According to r2SCAN+rVV10, K3BeZr6Cl15 [C2/c] has a calculated band gap of 1.10 eV.